DFT results

According to LMBJ, Be3HgTe4 in P-43m has a hole effective mass (harmonic mean over directions) of 0.306 m_0.
According to r2SCAN, ordered Ba₀.₅Sr₀.₅ZrO₃ in Cmmm (remark: has imaginary modes; without LO-TO splitting) has a highest Γ-point phonon frequency of 775 cm⁻¹.